DFT results

Task: estimate the r²SCAN, of the electrons alone, at long wavelengths result for Li3In3W2O12 (R3).
Answer: refractive index 2.130 and birefringence 0.020

Q: What does r²SCAN, of the electrons alone, at long wavelengths give for Sr5Ca4C9S3 (P21)?
A: The refractive index is 2.365 and the birefringence is 0.346.